According to r2SCAN with HSE06 band edges, Cr replacing Ga in β-GaAlO3 (at the allowed chemical potentials that minimize its formation energy) has a defect formation energy of the +3 charge state for E_F at the valence band edge of -2.42 eV, a defect formation energy of the +2 charge state for E_F at the valence band edge of -2.25 eV, a defect formation energy of the +1 charge state for E_F at the valence band edge of -1.25 eV, a defect formation energy of the 0 charge state for E_F at the valence band edge of 1.59 eV and a defect formation energy of the -1 charge state for E_F at the valence band edge of 6.18 eV.